Calculated properties

Crystal, Symmetry, Functional, Birefringence Δn at 589 nm for a photon energy below the direct gap, n at 589 nm (for ħω < direct E_g)
rhombohedral PbTi(BO3)2, R-3, "r2SCAN with independent particles and HSE06's gap, at 589 nm", 0.076, 2.13